First-principles data

formula; symmetry; case; functional; remark; surface energy per unit area [J m-2]
Ti2Al3 (100) surface; I4/mmm; d_slab = 8.3 Å; optB86b-vdW; doubtful: it includes the strain energy of another functional's geometry; 1.7
Ag2CdSnS4; I-42m; (001) surface, ending in half a plane of Ag over 2 S; r²SCAN+rVV10; -; 0.4
SrGaSiH (11-20) surface; P3m1; d_slab = 8.3 Å; PET-MAD-S 1.6 (machine-learned potential); -; 0.9
Ba2SiS4; P21/m; (010) surface; DFT (r2SCAN); -; 0.4
PbCrO4 (lead chromate); I41/a; (103) slab, spin-unpolarized; DFT (r2SCAN); -; 0.4
Mg2NF (110) surface; I41/amd; d_slab = 5.9 Å; DFT-PBEsol; -; 2.1
TlCd4O4; I4/m; (112) surface; DFT-PBEsol; -; 0.5
Sr5CaZn4 (110) surface; P4/mmm; d_slab = 10.9 Å; DFT (r2SCAN); -; 0.6
CuZn2GaTe4; I-42m; (001) surface; DFT (r2SCAN); -; 0.5
Sr2La2Mg2TaSbO12; P1; (01-1) surface; DFT (r2SCAN); -; 1.4
WReBe3Si (10-10) surface; P63mc; -; DFT (r2SCAN); -; 2.0
Be2PoTe (110) surface; I-42d; -; r²SCAN+rVV10; -; 0.5
Cs4Mg3F10 (111) surface; Cmce; -; DFT (r2SCAN); -; 0.4
CsC2O2 (111) surface; C2/m; outermost layer O, subsurface C; DFT (r2SCAN); -; 0.1
Ta2RuFe3 (10-10) surface; P63/mmc; d_slab = 4.1 Å; hybrid DFT (HSE06); doubtful: it includes the strain energy of another functional's geometry; 2.4
Al2SiB2 (11-20) surface; P63cm; -; DFT (r2SCAN); -; 1.6
Sc3Cu4Si4; Immm; (100) surface, ending in Sc3Cu4Si4 over Sc3Cu4Si4; DFT (r2SCAN); -; 2.0
Li4BaAs2 (11-20) surface; R-3m; d_slab = 11.1 Å; WC; doubtful: it includes the strain energy of another functional's geometry; 0.8
Y2RhPd (110) surface; Fm-3m; d_slab = 4.8 Å; SevenNet-0 (machine-learned potential); -; 0.9
WCd11As24 (021) surface; C222; -; r²SCAN+rVV10; perhaps lowered by a distortion; 0.7
Rh2In5 (11-1) surface; C2/m; -; r²SCAN+rVV10; -; 1.2
Tl4AlBr3Cl4 (21-31) surface; P63; -; r²SCAN+rVV10; perhaps lowered by a distortion; 0.2
LiSr2Zn (015) surface; Amm2; -; DFT (r2SCAN); -; 0.4
YCoGe (001) surface; Pnma; outermost layer Y, subsurface Ge; DFT (r2SCAN); -; 1.7